Simulation summary

CuAlGeSiAs4 [I-4]; r2SCAN with the gap of HSE06, with independent particles; maximum refractive index over all polarization directions at a wavelength of 1550 nm 3.57